DFT results

| compound | symmetry | functional | result |
|---|---|---|---|
| AsGa5N2P2 | Imm2 | MACE-MPA-0 (machine-learned potential) | conventional cell volume (20 atoms) 346.3 Å³; volume per atom 17.32 Å³ |
| lithium magnesium cadmium nitride (Li2MgCdN2) | R3m | PET-OMat-S (machine-learned potential) | conventional cell volume (hexagonal axes) 210.7 Å³; number of atoms in the cell 18; volume per atom 11.71 Å³ |
| lithium cadmium zinc phosphide (Li2CdZnP2) | R3m | PET-MAD-S 1.6 (machine-learned potential) | conventional cell volume (hexagonal axes) 309.5 Å³; number of atoms in the cell 18 |
| lithium silver chromium fluoride (Li3Ag2CrF8) | R-3m | PBE+U | conventional cell volume (hexagonal axes, Z = 3) 560.3 Å³; volume per atom 13.34 Å³ |